First-principles data

compound	space group	case	theory	remark	result
Y2SnMoO8	I-4, no. 82	-	DFT-PBEsol	-	minimum optical phonon frequency ω_min at the Γ point (imaginary modes negative) 107.9 cm⁻¹; mean high-frequency relative permittivity 4.902; directionally averaged long-wavelength refractive index 2.214; linear birefringence (e-ray index minus o-ray index) -0.057
Sr2LaTaO6	R-3, no. 148	-	DFT-r2SCAN	-	minimum optical phonon frequency ω_min at the Γ point (imaginary modes negative) 73.06 cm⁻¹
TaW5	Cmmm	-1.2% uniaxial strain along [001]	EAM (force field)	-	minimum optical phonon frequency ω_min at the Γ point (imaginary modes negative) 123.4 cm⁻¹
TaNb3Sn2	Amm2, no. 38	-	PET-OMat-S (machine-learned potential)	-	minimum optical phonon frequency ω_min at the Γ point (imaginary modes negative) 87.61 cm⁻¹
MnIrGa	I4mm, no. 107	at the lattice parameters of MnCoGa	DFT-PBEsol	-	minimum optical phonon frequency ω_min at the Γ point (imaginary modes negative) 185.7 cm⁻¹
ZrIrAuAl	F-43m, no. 216	-	DFT-PBEsol	-	minimum optical phonon frequency ω_min at the Γ point (imaginary modes negative) 29.95 cm⁻¹
Cs2SCl4IBr	I4mm	-	DFT-r2SCAN	-	minimum optical phonon frequency ω_min at the Γ point (imaginary modes negative) 38.25 cm⁻¹; mean high-frequency relative permittivity 4.014; directionally averaged long-wavelength refractive index 2.003
TlTeH	P-1, no. 2	+1.6% equibiaxial strain in (100)	r2SCAN+rVV10	doubtful: the result may have an error that comes from the set-up or the analysis	minimum optical phonon frequency ω_min at the Γ point (imaginary modes negative) -138.9 cm⁻¹
YScZnNi	F-43m, no. 216	-	SevenNet-l3i5 (machine-learned potential)	-	minimum optical phonon frequency ω_min at the Γ point (imaginary modes negative) 50.04 cm⁻¹
CaCdSn	P63mc, no. 186	at the lattice parameters of SrCdSn	DFT-r2SCAN	-	minimum optical phonon frequency ω_min at the Γ point (imaginary modes negative) 62.55 cm⁻¹
PtNiGeSi	Pmm2, no. 25	-	SevenNet-0 (machine-learned potential)	-	minimum optical phonon frequency ω_min at the Γ point (imaginary modes negative) 98.09 cm⁻¹
Sr2SSe	R-3m	-	DFT-r2SCAN	-	minimum optical phonon frequency ω_min at the Γ point (imaginary modes negative) 102.2 cm⁻¹; directionally averaged lattice thermal conductivity κ_L at 300 K 7.184 W/(m K); in-plane (⊥ c) lattice thermal conductivity at 300 K 7.129 W/(m K); κ_L,c(300 K) 7.296 W/(m K); average lattice thermal conductivity of the isotopically pure crystal at 300 K 7.340 W/(m K)
VAu	P4/nmm	at 16 GPa	MACE-MPA-0 (machine-learned potential)	doubtful: it relaxed to a cell whose proportions differ from the given one's by over 8%	minimum optical phonon frequency ω_min at the Γ point (imaginary modes negative) 103.6 cm⁻¹
V4TiSSe9	P3m1, no. 156	-	r2SCAN+rVV10	doubtful	minimum optical phonon frequency ω_min at the Γ point (imaginary modes negative) 12.18 cm⁻¹
Al2CO	I-42d	-	PET-OMat-S (machine-learned potential)	-	minimum optical phonon frequency ω_min at the Γ point (imaginary modes negative) 260.7 cm⁻¹; directionally averaged lattice thermal conductivity κ_L at 300 K 30.45 W/(m K); in-plane (⊥ c) lattice thermal conductivity at 300 K 28.80 W/(m K); κ_L,c(300 K) 33.75 W/(m K); average lattice thermal conductivity of the isotopically pure crystal at 300 K 30.50 W/(m K)
MgZn5Se6	Pmm2, no. 25	-	DFT-r2SCAN	-	minimum optical phonon frequency ω_min at the Γ point (imaginary modes negative) 44.02 cm⁻¹; directionally averaged lattice thermal conductivity κ_L at 300 K 12.77 W/(m K); average lattice thermal conductivity of the isotopically pure crystal at 300 K 13.34 W/(m K)
GaAuBi2	R3m, no. 160	at 6 gigapascals	DFT-r2SCAN	-	minimum optical phonon frequency ω_min at the Γ point (imaginary modes negative) 15.99 cm⁻¹
WMoRhPt	Pmmm, no. 47	-	DFT-r2SCAN	-	minimum optical phonon frequency ω_min at the Γ point (imaginary modes negative) 104.6 cm⁻¹; electron-phonon interaction constant lambda 0.570; electron mean free path at 300 K 7.050 nm
AgSi2P3	Imm2, no. 44	-	DFT-PBEsol	-	minimum optical phonon frequency ω_min at the Γ point (imaginary modes negative) 49.34 cm⁻¹; directionally averaged lattice thermal conductivity κ_L at 300 K 12.35 W/(m K); average lattice thermal conductivity of the isotopically pure crystal at 300 K 12.47 W/(m K)
BaPbI	R-3m, no. 166	-	MACE-MPA-0+D3(BJ) (machine-learned potential)	-	minimum optical phonon frequency ω_min at the Γ point (imaginary modes negative) 35.38 cm⁻¹
In2S3	C2/m, no. 12	at the lattice parameters of Sn2S3	r2SCAN+rVV10	-	minimum optical phonon frequency ω_min at the Γ point (imaginary modes negative) -93.17 cm⁻¹
SrSn2Se3	Immm, no. 71	-	DFT-PBEsol	-	minimum optical phonon frequency ω_min at the Γ point (imaginary modes negative) 20.40 cm⁻¹
Ca2PF	Pmmn, no. 59	+3% equibiaxial strain in (001)	DFT-HSE06	-	minimum optical phonon frequency ω_min at the Γ point (imaginary modes negative) 86.96 cm⁻¹
B3Al5As3Sb5	R3m	-	PET-OMat-S (machine-learned potential)	-	minimum optical phonon frequency ω_min at the Γ point (imaginary modes negative) 26.33 cm⁻¹
TaAu5	C2/m	at 3 GPa	PET-OMAD-S (machine-learned potential)	-	minimum optical phonon frequency ω_min at the Γ point (imaginary modes negative) 41.73 cm⁻¹
HgMg5S4Te2	R3	-	DFT-PBEsol	-	minimum optical phonon frequency ω_min at the Γ point (imaginary modes negative) 39.21 cm⁻¹; mean high-frequency relative permittivity 5.448; directionally averaged long-wavelength refractive index 2.334
P2O2Te	I4/mmm	-	DFT-r2SCAN	-	minimum optical phonon frequency ω_min at the Γ point (imaginary modes negative) -440.0 cm⁻¹
ScO2	C2/m, no. 12	-	DFT-r2SCAN	-	minimum optical phonon frequency ω_min at the Γ point (imaginary modes negative) 197.7 cm⁻¹
InAl4P2As3	R3m	-	PET-OMat-S (machine-learned potential)	-	minimum optical phonon frequency ω_min at the Γ point (imaginary modes negative) 41.56 cm⁻¹; directionally averaged lattice thermal conductivity κ_L at 300 K 19.75 W/(m K); in-plane (⊥ c) lattice thermal conductivity at 300 K 25.83 W/(m K); κ_L,c(300 K) 7.596 W/(m K); average lattice thermal conductivity of the isotopically pure crystal at 300 K 19.76 W/(m K)
MnFe2Si	Fm-3m	+3.6% shear strain between [110] and [001]	DFT-r2SCAN	-	minimum optical phonon frequency ω_min at the Γ point (imaginary modes negative) 252.6 cm⁻¹
Mg2B	P-3m1, no. 164	-	PET-OMat-S (machine-learned potential)	-	minimum optical phonon frequency ω_min at the Γ point (imaginary modes negative) 78.19 cm⁻¹
fct CoPt	-	under uniaxial strain of +2% in the [001] direction	MEAM (force field)	-	minimum optical phonon frequency ω_min at the Γ point (imaginary modes negative) 170.7 cm⁻¹